r2SCAN+rVV10 gives BaErAgSe3 (Cmcm) a ratio of bulk modulus to shear modulus of 1.86, a longitudinal sound velocity v_L of 3.62 km/s, a sound velocity v_T (shear mode) of 2.03 km/s, a Debye velocity of 2.26 km/s, a Debye temperature θ_D of 226 K and a minimum lattice thermal conductivity of 0.48 W m-1 K-1. r2SCAN gives Sr3Pt3Sn (Cmcm) a N(E_F) of 0.59 per eV per atom. r2SCAN gives the (1 0 0) surface of TcMn2Os (P4/mmm) an E_surf of 2.6 J m⁻². r2SCAN predicts that CaLaZn2Ga2 (P-3m1) has a Drude plasma frequency of 3.94 eV, a square root of the mean-square Fermi velocity of 5.55 ×10⁵ m/s, a ρ·λ of 18.5 ×10⁻¹⁶ Ω m², a smallest principal plasma frequency of 3.52 eV, a largest principal value of ω_p of 4.67 eV and a product of bulk resistivity and mean free path (ρ_0λ) along the optimal axis of 13.7 ×10⁻¹⁶ Ω m². r2SCAN gives CuIn3P2S2 (P-4m2) a formation energy of -0.5 eV/atom. r2SCAN gives Cu2HgSiS3Se (Cm) a Debye temperature from elastic constants of 281.8 K. r2SCAN gives bcc indium an Im ε_inter at ħω = 3 eV of 3.1 and an Im ε_inter at ħω = 5 eV of 0.66. r2SCAN predicts that Y2Ga3Al3 (R-3m) has a ratio of absorption cross-section to particle volume for a small sphere suspended in water at wavelengths of 400 to 700 nm of 11 μm²/μm³ and a ratio of absorption cross-section to particle volume for a small sphere suspended in water at wavelengths of 700 to 1350 nm of 3.3 μm²/μm³. r2SCAN with HSE06 band edges gives a Mo-site vacancy (V_{Mo}) in double perovskite Ba2MgMoO6 (at the allowed chemical potentials that minimize its formation energy) an E_f(q = -5, E_F = E_VBM) of 18.56 eV and an E_f(q = -6, E_F = E_VBM) of 21.18 eV. the bands' velocities (r2SCAN, with PBEsol's spin-orbit correction) gives Zr3Te2 (I4/mmm) a plasma energy ħω_p calculated with r2SCAN, including any SOC shift of 2.91 eV. r2SCAN+U predicts that TlCuO (C2/c) (temperature: 300) has a phonon thermal conductivity in the c direction at 300 K from the BTE with r2SCAN+U force constants of 0.51 W m-1 K-1. r2SCAN gives Rb2CuP (Cmcm) a non-SOC r2SCAN band gap of 1.31 eV. HSE06 gives C9H11NO5S (P21) a computed energy band gap of 5.4 eV. r2SCAN+SOC gives LiTlHPO3 (C2) a VB spin splitting of 3 meV and a conduction-band spin splitting of 270 meV. r2SCAN+rVV10 with HSE06 band edges gives La2O3(0001) [P-3m1] on ZnCN2(110) [I-42d] an E_v(La2O3) - E_v(ZnCN2) of -0.03 eV and an E_c(La2O3) - E_c(ZnCN2) of 0.32 eV. HSE06 predicts that the (100) surface of SrAg2SiSe2S2 (C2) (ending in Ag over SeS, from the bulk band edges) has a valence band maximum below the vacuum level of 4.9 eV. r2SCAN gives NiIrGe2 (Pmc21) a Drude plasma frequency of 3.52 eV, a square root of the mean-square Fermi velocity of 4.87 ×10⁵ m/s, a ρ·λ of 20.8 ×10⁻¹⁶ Ω m², a smallest principal plasma frequency of 2.75 eV, a largest principal value of ω_p of 4.41 eV and a product of bulk resistivity and mean free path (ρ_0λ) along the optimal axis of 14.2 ×10⁻¹⁶ Ω m². HSE06 predicts that C12H12CuN2O6S (C2/c) has a computed energy band gap of 3.5 eV. r2SCAN predicts that Ba9In4N (I4/m) has a magnetic moment of 0.0 μB/atom. r2SCAN predicts that TiWN (Imma) has a lattice constant a of 4.217 Å, a cell length b of 4.283 Å, a c-axis length of 7.940 Å, a density of 11.38 g/cm^3 and a nearest-neighbor distance averaged over all atoms of 2.080 Å. r2SCAN+rVV10 predicts that TiOsIrIn (F-43m) has a volume per atom of 16 Å^3/atom. r2SCAN+SOC gives WMoSe3S (P-6m2) (remark: The undoped crystal's own electrons and holes change the coefficient by 10 μV/K or more up to 10¹⁸ per cm³ at 600 K and up to 10¹⁹ at 900 K, and the second set's often at heavier doping and lower temperature too. Those values, of which some even have their sign reversed, hang on the gap, and on giving electrons and holes the same relaxation time. r2SCAN usually makes a gap too narrow. HSE06 gives these bands a gap of 0.79 eV) an undoped a-axis Seebeck coefficient at 300 K of -228 μV K⁻¹, an undoped a-axis Seebeck coefficient at 600 K of -173 μV K⁻¹ and an undoped a-axis Seebeck coefficient at 900 K of -130 μV K⁻¹. r2SCAN predicts that Sc4InC2Bi (P-6m2) has a Sc 3d electron count per atom (filled states) of 1.7, an In 5s electron count per atom (filled states) of 1.3, a band center ε_5s − E_F of occupied In states of -4.96 eV, an In 5p electron count per atom (filled states) of 2.3, a band center ε_5p − E_F of occupied In states of -1.89 eV and a C 2p electron count per atom (filled states) of 3.5. r2SCAN predicts that Sm2Zn(SO4)2(TeO3)2 (P-1) has a Sm-projected ⟨ω_ph⟩ of 136 cm-1, a Zn-projected ⟨ω_ph⟩ of 176 cm-1, a Te-projected ⟨ω_ph⟩ of 186 cm-1, a S-projected ⟨ω_ph⟩ of 685 cm-1 and an O-projected ⟨ω_ph⟩ of 473 cm-1. r2SCAN predicts that La8RuAg2C (P-1) has a La 5d partial density of states at the Fermi level per eV per La atom of 0.97, a La 4f partial density of states at the Fermi level per eV per La atom of 0.081, a Ru 4d partial density of states at the Fermi level per eV per Ru atom of 0.22, an Ag 4d partial density of states at the Fermi level per eV per Ag atom of 0.064 and a C 2p partial density of states at the Fermi level per eV per C atom of 0.20. r2SCAN gives CaMg4Zn (Pmma) a size of the Zn NMR quadrupolar coupling C_Q of 3.28 MHz and a highest nuclear quadrupole resonance frequency of zinc of 0.901 MHz. r2SCAN predicts that Co2AlGe (P4/mmm) has a bulk modulus of 195 GPa. PET-MAD-S 1.6 (machine-learned potential) predicts that KNa2YBr5Cl (P1) has a volume per atom of 32 Å^3/atom. r2SCAN gives the (1 1 0) surface of Ca3Zn3W2O12 (Ia-3d) an E_surf of 1.1 J m⁻². r2SCAN gives Zr5FePt2 (Pbam) an interband ε_2 averaged over 800–2500 nm of 39. r2SCAN+rVV10 with HSE06 band edges gives H at an interstitial site (H_{i}) in Tl3VSe4 (I-43m) (at the allowed chemical potentials that minimize its formation energy) an E_f(q = +1, E_F = E_VBM) of 0.25 eV, an E_f(q = 0, E_F = E_VBM) of 1.63 eV and an E_f(q = -1, E_F = E_VBM) of 3.62 eV. HSE06+SOC gives mobile holes (h⁺) in tin monosulfide (SnS) (Cmc21) a thermoelectric power at 600 K and a carrier density of 1e+18 cm⁻³ of 534 μV K⁻¹, a thermoelectric power at 600 K and a carrier density of 1e+19 cm⁻³ of 338 μV K⁻¹, a thermoelectric power at 600 K and a carrier density of 1e+20 cm⁻³ of 170 μV K⁻¹ and a thermoelectric power at 600 K and a carrier density of 1e+21 cm⁻³ of 84 μV K⁻¹.